Computed values

Q: What does DFT-r2SCAN give for Cu3Ba2 (space group No. 166)?
A: The phonon-induced electrical resistivity in the c direction at room temperature is 35.24 micro-ohm cm, the electron-phonon coupling parameter is 0.355 and the electron MFP at room temperature is 6.303 nm.

Q: What does DFT-HSE06 give for TmPtAs (space group P63/mmc) (remark: 4f levels left out)?
A: The calculated electronic band gap is 0.0 eV.

Q: What does DFT-HSE06 give for the complex formed by interstitial H and an Al atom occupying a Hf lattice site (H_i–Al_Hf) in HZO (space group No. 7) (an ordered alloy)?
A: The binding energy of the complex for Al_Hf^{0} + H_i^{+} → (Al_Hf-H_i)^{+} (> 0 is attractive) is 0.27 eV, the binding energy of the complex for Al_Hf^{-} + H_i^{+} → (Al_Hf-H_i)^{0} (> 0 is attractive) is 0.80 eV and the binding energy of the complex for Al_Hf^{-} + H_i^{-} → (Al_Hf-H_i)^{2-} (> 0 is attractive) is 0.00 eV.

Task: estimate the DFT-r2SCAN result for Ga3Mo4Zr2C3 (space group No. 15).
Answer: Fermi-level DOS projected onto Zr 4d orbitals (per eV per Zr atom) 0.45, Fermi-level DOS projected onto Mo 4d orbitals (per eV per Mo atom) 0.92, Fermi-level DOS projected onto Ga 4s orbitals (per eV per Ga atom) 0.025, Fermi-level DOS projected onto Ga 4p orbitals (per eV per Ga atom) 0.15 and Fermi-level DOS projected onto C 2p orbitals (per eV per C atom) 0.12

Task: estimate the DFT-r2SCAN result for Li3AsSe4 (space group No. 31).
Answer: hole mass along the a-axis 1.4 mₑ, m*h,b 1.6 mₑ and mh* (∥ c) 2.2 mₑ

Task: estimate the r2SCAN + spin-orbit coupling result for GaSc3C (space group No. 221) (remark: The undoped crystal's own electrons and holes change the coefficient by 10 μV/K or more up to 10²⁰ per cm³ at 300 K, up to 10²⁰ at 600 K and up to 10²¹ at 900 K, and the second set's often at heavier doping and lower temperature too. Those values, of which some even have their sign reversed, hang on the overlap, and on giving electrons and holes the same relaxation time. r2SCAN can close a real gap. HSE06 gives these bands no gap).
Answer: intrinsic thermopower at room temperature with a scattering rate proportional to the density of states 21 μV K⁻¹, intrinsic thermopower at 600 K with a scattering rate proportional to the density of states 11 μV K⁻¹ and intrinsic thermopower at 900 K with a scattering rate proportional to the density of states -3 μV K⁻¹

Q: What does r2SCAN+rVV10 give for InAgSbSe4 (space group No. 74)?
A: The EFG Vzz (Ag) is 1.76 ×10²¹ V/m², the EFG asymmetry parameter η at the Ag site is 0.19, the EFG Vzz (In) is 4.52 ×10²¹ V/m², the EFG asymmetry parameter η at the In site is 0.37, the absolute value of eQV_zz/h at the indium nucleus is 84.4 MHz and the highest-frequency In NQR line is 13.9 MHz.

Task: estimate the r2SCAN + spin-orbit coupling result for holes in C4H10CuIN2 (space group C2/m).
Answer: absolute Seebeck coefficient S(T = 600 K) at doping level N = 1e+18 cm⁻³ 720 μV K⁻¹, absolute Seebeck coefficient S(T = 600 K) at doping level N = 1e+19 cm⁻³ 522 μV K⁻¹, absolute Seebeck coefficient S(T = 600 K) at doping level N = 1e+20 cm⁻³ 323 μV K⁻¹ and absolute Seebeck coefficient S(T = 600 K) at doping level N = 1e+21 cm⁻³ 117 μV K⁻¹